Simulation summary

Crystal & Space group & System & Theory & Remark & Result \\
\hline
ordered LaGe1.5Si0.5 & Pmm2, orthorhombic & - & r²SCAN & - & ⟨q_Bader⟩(La) 1.46 e; ⟨q_Bader⟩(Ge) -0.78 e; ⟨q_Bader⟩(Si) -0.58 e \\
amorphous Si72Y28 oxynitride with 52% N & - & - & r2SCAN+rVV10 & a learned potential made the glass & dens. 3.64 g/cm^3 \\
CoAgInBi & Pmn21 & -0.75% uniaxial strain along [100] & TM & - & near-Fermi-level density of states (DOS, window half-width ≈ 0.2 eV) 0.587 states/eV per atom \\
NiNCl2 & C2/m, monoclinic & - & r2SCAN+U+rVV10 & - & mh* along c 1.5 m0; mh* (∥ b) 1.7 m0 \\
silver bismuth oxide Ag3BiO3 & I4_1, tetragonal & Sn(Bi), 8b position, fractional coordinates 0.1, 0.78, 0.63 & r2SCAN with HSE06 band edges & - & (+/−) charge transition level above the VBM 1.52 eV; (+/−) charge transition level below the CBM 1.10 eV \\
Tb3MgCd2 intermetallic & Cmmm, orthorhombic & - & r²SCAN & - & cell volume per atom 26.5 Å^3/atom \\
C30H20Cl2 & P-1, triclinic & - & r2SCAN+rVV10 & - & mean Bader atomic volume of carbon 10.8 Å³; mean Bader atomic volume of hydrogen 6.3 Å³; mean Bader atomic volume of chlorine 30.3 Å³ \\
ZnAuPt2Sr2Ba2 & P-6m2, hexagonal & superlattice period 2 + 2 & BLYP & doubtful: it includes the strain energy of another functional's geometry & formation energy from the elements -0.74 eV per atom \\
CsSiTe3 & Cc & Bi substituting for Si (site 1 of 2), 1 in 8 & HSE & - & calculated width of the largest electronic gap close to EF 0.761 eV; calculated E_LUMO − E_HOMO 0.000 eV \\
Hf2Zn intermetallic & I4/mmm, tetragonal & - & r²SCAN & - & cell volume per atom 19.5 Å^3/atom \\
Ti2PtGa intermetallic & P4/mmm, tetragonal & - & r²SCAN & metallic, and in good metals electrons carry most of the heat & Pugh's ratio B/G 2.92; longitudinal speed of sound 4.93 km s⁻¹; transverse acoustic velocity 2.39 km s⁻¹; average sound speed v_avg 2.69 km s⁻¹; Debye temperature TD 321 K; minimum lattice thermal conductivity 0.87 W m⁻¹ K⁻¹ \\
Mg(HSeO3)2·4H2O & C2/c, monoclinic & - & r2SCAN+rVV10 & - & band gap pressure coefficient -9.5 meV/GPa; calculated change in band gap per unit volumetric strain 0.29 eV; calculated direct band gap deformation potential ∂Eg,dir/∂ln V 0.22 eV; K 31.0 GPa \\
LaCO & C2/m, monoclinic & - & r²SCAN & - & upper limit of the phonon spectrum 1923 cm^-1; ⟨ωph⟩ 338 cm^-1; TD derived from the average phonon frequency 649 K; widest gap in the phonon density of states 1395 cm^-1; zero-point vibrational energy 62.9 meV per atom; specific isochoric heat capacity cv at T = 298 K 0.371 J g⁻¹ K⁻¹ \\
Cu2GeO3 & Imm2 & - & r2SCAN with spin–orbit coupling & The undoped crystal's own electrons and holes change the coefficient by 10 μV/K or more up to 10²⁰ per cm³ at 300 K, up to 10²¹ at 600 K and up to 10²¹ at 900 K, and the second set's often at heavier doping and lower temperature too. Those values, of which some even have their sign reversed, hang on the gap, and on giving electrons and holes the same relaxation time. r2SCAN can close a real gap. HSE06 gives these bands a gap of 1.30 eV & 300 K thermoelectric power (TEP) without doping -77 μV/K; 600 K thermoelectric power (TEP) without doping -82 μV/K; 900 K thermoelectric power (TEP) without doping -92 μV/K \\
yttrium titanium tin oxide Y2TiSnO7 & Imma, orthorhombic & positive charge carriers (holes) & HSE06 with spin–orbit coupling & - & maximum PF/τ at room temperature 23 ×10¹⁰ W/(m K² s); maximum PF/τ at 600 K 43 ×10¹⁰ W/(m K² s); maximum PF/τ at 900 K 51 ×10¹⁰ W/(m K² s) \\
zirconium platinum silicide ZrPtSi & P6_3mc, hexagonal & (10-10) facet, 7.3 Å thick & HSE & - & calculated band gap 0.00 eV \\
RbHI & C2/m & - & r2SCAN+rVV10 & - & CB effective mass me* at 18° from the a* direction 0.56 m0; me* along b 0.73 m0; effective electron mass at 18° to the c direction 1.8 m0 \\
sodium strontium niobium oxide NaSr2Nb3O10 & P4/mmm, tetragonal & - & r²SCAN & - & formation energy from the elements -2.99 eV per atom \\
lanthanum gold germanide La2AuGe & P2_1/m, monoclinic & - & r²SCAN & metallic, and in good metals electrons carry most of the heat & Pugh's ratio B/G 2.88; longitudinal speed of sound 3.41 km s⁻¹; transverse acoustic velocity 1.66 km s⁻¹; average sound speed v_avg 1.86 km s⁻¹; Debye temperature TD 183 K; minimum lattice thermal conductivity 0.41 W m⁻¹ K⁻¹ \\
gallium americium selenide Ga2AmSe4 & Cccm, orthorhombic & - & r2SCAN+rVV10 & - & mh* (∥ b) 36 m0; hole effective mass along the a axis 38 m0; mh* along c 42 m0 \\
strontium neptunium titanium oxide Sr2NpTiO6 & C2/m, monoclinic & - & r²SCAN & - & shortest Ti–O distance 1.98 Å; shortest Np–O distance 2.21 Å; shortest Sr–O distance 2.52 Å \\
Zn2HgAuMg2Sc2 & P-4m2, tetragonal & - & r²SCAN & - & per-atom electron population of the occupied Zn(3d) states 10; centroid of the occupied Zn 3d PDOS (EF = 0) -7.48 eV \\
GaAgSeS & I2_12_12_1, orthorhombic & V(Se) & HSE & - & (2+/0) charge transition level above the VBM 0.78 eV; (2+/0) charge transition level below the CBM 1.09 eV; (0/−) charge transition level above the VBM 1.51 eV; (0/−) charge transition level below the CBM 0.35 eV; (−/2−) charge transition level above the VBM 1.82 eV; (−/2−) charge transition level below the CBM 0.04 eV \\
CaGa5 intermetallic & P6/mmm, hexagonal & (11-21) facet & r2SCAN+rVV10 & - & surface energy 0.63 J/m2 \\